Task: estimate the G0W0 with the Bethe-Salpeter equation (from r2SCAN) result for CaTe3O8 [C2/c] (remark: estimated for the indirect exciton, with the direct one at 3.86 eV).
Answer: calculated optical gap E_opt from G_0W_0 plus the Bethe-Salpeter equation 3.78 eV

Task: estimate the G0W0 with the Wannier-Mott model (from r2SCAN) result for Cd2Sn2AsP3 [C2] (remark: with the binding by the Wannier-Mott model).
Answer: calculated optical gap E_opt from G_0W_0 plus the Bethe-Salpeter equation 0.93 eV and lowest direct excitonic transition energy from G₀W₀ and the Bethe–Salpeter equation 0.93 eV